With r²SCAN, we obtain for Ba3Sr2Si2N6 in C2/c, monoclinic (T = 600 K) a frequency below which phonons contribute 50% of κ_L in 100 nm grains of 55 cm-1 and a frequency below which phonons contribute 90% of κ_L in 100 nm grains of 383 cm-1. With r²SCAN, we obtain for SrPdCuSb2 in P4/nmm, tetragonal a color coordinate L* of 60, an a* value of 7, a CIELAB b* (+ yellow, − blue) of -13 and a CIELAB chroma C* of 15. With r²SCAN, we obtain for Ga8As7N in F-43m, cubic a net magnetic moment μ of 0.00 μB per atom. With r2SCAN+rVV10, we obtain for TlAgUSe3 in Cmcm, orthorhombic (T = 300 K) a median MFP of heat-carrying phonons of 3.9 nm, a κ-weighted median phonon speed of 1.2 km s⁻¹ and a median phonon lifetime (heat-carrying modes) of 3.5 ps. Calculations on conduction electrons in pyrite-type NiAs2 with HSE06 + spin-orbit coupling yield a thermoelectric power at 600 K and a carrier density of 1e+18 cm⁻³ of 49 μV/K, a thermoelectric power at 600 K and a carrier density of 1e+19 cm⁻³ of 49 μV/K, a thermoelectric power at 600 K and a carrier density of 1e+20 cm⁻³ of 48 μV/K and a thermoelectric power at 600 K and a carrier density of 1e+21 cm⁻³ of 12 μV/K. With r²SCAN, we obtain for Sr3Mg4Ge4 in Immm, orthorhombic a modulus of rigidity of 40.1 GPa, a Young's modulus of elasticity of 94.3 GPa, a Poisson ratio of 0.18, a crystal density of 4.05 g/cm3, a B of 48.2 GPa and a universal elastic anisotropy (A_U) of 0.23. Calculations on LaCr6S8 in R-3, rhombohedral with r²SCAN yield an average net Bader charge per La atom of 2.00 e, an average net Bader charge per Cr atom of 1.15 e and an average net Bader charge per S atom of -1.11 e. Calculations on TiWSi2O8 in Pmm2 (2 + 2 superlattice) with PET-OMat-S (machine-learned potential) yield an average volume per atom of 9.8 A^3/atom.